DFT results

r²SCAN+rVV10 shifted to the HSE06 gap run on triclinic AuBr6Cu2Tl2 (P-1) finished: zero-frequency electronic refractive index = 2.98, electronic part of the relative permittivity (ε_el) = 8.87, RI at 589 nm = 2.14, long-wavelength birefringence = 1.341, birefringence Δn at 589 nm = 0.677, photon energy at which the direct absorption coefficient reaches 1 μm⁻¹ = 0.92 eV
r²SCAN+rVV10 shifted to the HSE06 gap run on Ba2H2Se (P-3m1) finished: zero-frequency electronic refractive index = 2.00, electronic part of the relative permittivity (ε_el) = 4.02, RI at 589 nm = 2.09, long-wavelength birefringence = 0.027, birefringence Δn at 589 nm = 0.035, Abbe number = 14
r²SCAN+rVV10 shifted to the HSE06 gap run on GaAsSeS3 (P1) finished: zero-frequency electronic refractive index = 2.49, electronic part of the relative permittivity (ε_el) = 6.22, RI at 589 nm = 2.67, long-wavelength birefringence = 0.090, birefringence Δn at 589 nm = 0.094, photon energy at which the direct absorption coefficient reaches 1 μm⁻¹ = 2.90 eV
r²SCAN+rVV10 shifted to the HSE06 gap run on Tl2CaCeSe4 (P2/m) finished: zero-frequency electronic refractive index = 2.77, electronic part of the relative permittivity (ε_el) = 7.69, RI at 589 nm = 3.38, long-wavelength birefringence = 0.200, birefringence Δn at 589 nm = 0.564, photon energy at which the direct absorption coefficient reaches 1 μm⁻¹ = 1.69 eV
r²SCAN shifted to the HSE06 gap + SOC run on triclinic PoS (P1) finished: zero-frequency electronic refractive index = 4.17, electronic part of the relative permittivity (ε_el) = 17.4, RI at 589 nm = 4.24, long-wavelength birefringence = 1.041, birefringence Δn at 589 nm = 1.267, photon energy at which the direct absorption coefficient reaches 1 μm⁻¹ = 1.12 eV
r²SCAN+rVV10 shifted to the HSE06 gap run on monoclinic In2(C2O4)3·6H2O (P21/c) finished: zero-frequency electronic refractive index = 1.61, electronic part of the relative permittivity (ε_el) = 2.60, RI at 589 nm = 1.63, long-wavelength birefringence = 0.191, birefringence Δn at 589 nm = 0.202, Abbe number = 53
r²SCAN shifted to the HSE06 gap run on BaCeNiS3 (Cmcm) finished: zero-frequency electronic refractive index = 3.20, electronic part of the relative permittivity (ε_el) = 10.2, RI at 589 nm = 3.00, long-wavelength birefringence = 0.870, birefringence Δn at 589 nm = 0.368, photon energy at which the direct absorption coefficient reaches 1 μm⁻¹ = 1.11 eV
r²SCAN+rVV10 shifted to the HSE06 gap run on monoclinic C8H12CuN2O8S2 (P21/c) finished: zero-frequency electronic refractive index = 1.71, electronic part of the relative permittivity (ε_el) = 2.92, RI at 589 nm = 1.74, long-wavelength birefringence = 0.233, birefringence Δn at 589 nm = 0.248, Abbe number = 38